DFT results

## Al2 Ga1 Ge1 [R3m]
DFT-r2SCAN results
reflectivity (450 nm): 63 %
reflectivity (550 nm): 64 %
reflectivity (633 nm): 72 %
reflectivity (650 nm): 70 %

## Cd1 Ni4 Pu1 [F4̄3m]
DFT-r2SCAN results
reflectivity (450 nm): 50 %
reflectivity (550 nm): 56 %
reflectivity (633 nm): 58 %
reflectivity (650 nm): 58 %

## Ga3 Rh4 Y1 [R3̄m]
DFT-r2SCAN results
reflectivity (450 nm): 45 %
reflectivity (550 nm): 52 %
reflectivity (633 nm): 53 %
reflectivity (650 nm): 53 %

## Au1 Sn1 V2 [I4/mmm]
DFT-r2SCAN results
reflectivity (450 nm): 52 %
reflectivity (550 nm): 51 %
reflectivity (633 nm): 51 %
reflectivity (650 nm): 50 %

## HfRhCuIn [F-43m]
DFT-r2SCAN results
reflectivity (450 nm): 49 %
reflectivity (550 nm): 35 %
reflectivity (633 nm): 40 %
reflectivity (650 nm): 44 %

## Au4 Ba2 Bi3 In1 [P4̄m2]
r²SCAN+rVV10 results
reflectivity (450 nm): 48 %
reflectivity (550 nm): 54 %
reflectivity (633 nm): 53 %
reflectivity (650 nm): 53 %

## Sc4MgCu2Ag [R-3m]
DFT-r2SCAN results
reflectivity (450 nm): 43 %
reflectivity (550 nm): 44 %
reflectivity (633 nm): 46 %
reflectivity (650 nm): 47 %

## In2 La1 Mg2 Sr2 [R3̄m]
DFT-r2SCAN results
reflectivity (450 nm): 53 %
reflectivity (550 nm): 58 %
reflectivity (633 nm): 53 %
reflectivity (650 nm): 51 %